{"formula": "WVSe2Te2", "sg": "P3m1", "xc": "rVV10", "unit-cell volume [Å³]": 143.0, "number of formula units Z": 1}
{"formula": "FeGeSb2", "sg": "I-42d", "xc": "r²SCAN", "unit-cell volume (Z = 4) [Å³]": 449.0, "volume per atom [Å³]": 28.06}
{"formula": "cubic GeTiO3", "xc": "r²SCAN", "unit-cell volume (Z = 1) [Å³]": 57.23}
{"formula": "LaCrTeO6", "sg": "P-31c", "xc": "r²SCAN+U", "unit-cell volume [Å³]": 241.6, "number of atoms in the cell": 18}
{"formula": "Ge4C", "sg": "R-3m", "xc": "r²SCAN", "unit-cell volume (hexagonal axes) [Å³]": 553.0, "number of atoms in the cell": 30, "volume per atom [Å³]": 18.43}
{"formula": "Hf2AlC MAX phase", "sg": "P6_3/mmc", "xc": "PET-OMat-S (machine-learned potential)", "unit-cell volume (8 atoms) [Å³]": 133.8, "volume per atom [Å³]": 16.72}
{"formula": "Fe2CuAl2", "sg": "R-3m", "xc": "r²SCAN", "unit-cell volume (hexagonal axes, 15 atoms) [Å³]": 187.9, "volume per atom [Å³]": 12.53}
{"formula": "K2Tl3InCl6", "sg": "C2", "xc": "GGA-PBEsol", "unit-cell volume [Å³]": 748.3, "number of atoms in the cell": 24, "volume per atom [Å³]": 31.18}
{"formula": "TaWCo4B2", "sg": "Amm2", "xc": "r²SCAN", "unit-cell volume [Å³]": 167.8, "number of formula units Z": 2, "volume per atom [Å³]": 10.49}
{"formula": "hcp Ru", "sg": "P63/mmc", "xc": "GGA-PBE", "unit-cell volume [Å³]": 27.58, "number of atoms in the cell": 2}
{"formula": "Mg3GaAs3", "sg": "Pnma", "xc": "r²SCAN", "unit-cell volume [Å³]": 563.4, "number of atoms in the cell": 28}
{"formula": "ScGaO3", "sg": "Pcca", "xc": "GGA-PBEsol", "unit-cell volume (20 atoms) [Å³]": 230.4}
{"formula": "CsK2As", "sg": "Fm-3m", "xc": "r²SCAN+rVV10", "unit-cell volume [Å³]": 548.0, "number of formula units Z": 4}
{"formula": "NaV2F6", "sg": "C2/m", "xc": "PBE+U", "unit-cell volume (18 atoms) [Å³]": 247.3}
{"formula": "Au3Bi", "sg": "Fm-3m", "xc": "GGA-PBEsol", "unit-cell volume (Z = 4) [Å³]": 319.0, "volume per atom [Å³]": 19.94}
{"formula": "TiVO4", "sg": "C2/c", "xc": "SevenNet-0 (machine-learned potential)", "unit-cell volume [Å³]": 507.2, "number of formula units Z": 8}